Calculated properties

rhombohedral HfTi₂Cr₂N₅ [R3m, no. 160]
functional: DFT (LDA)
remark: another spin order may be lower
net moment: 4.99 μB/formula unit

tetragonal Sc₄ZrTaCo₆ [I4/mmm, no. 139]
functional: hybrid DFT (HSE06)
remark: another spin order may be lower
total spin moment: 3.38 μB per formula unit